Simulation summary

With DFT-PBE, we obtain for cubic Al4Ni12PtY6 (Im-3m, cubic) a magnetic moment per formula unit of 0.00 μB.